Calculations on NbCo3 (P63mc) with optB86b-vdW yield a Nb spin magnetic moment m_s of 0.21 μB and a Co spin magnetic moment m_s of 1.37 μB.